La2CuFeO6 (R-3) by r2SCAN+U -> theoretical density 6.82 g/cm³